Computed values

| Crystal | Symmetry | Method | PBEsol specific heat at constant pressure at room temperature [J/(mol K)] |
|---|---|---|---|
| BiHgMgNa | F-43m, cubic | PBEsol, quasi-harmonic to first order, at constant pressure, with the electrons' part, if any | 101.6 |